Computed values

## Rb2HfBr5F (space group I4mm)
HSE06 hybrid DFT results
calculated band gap: 4.24 eV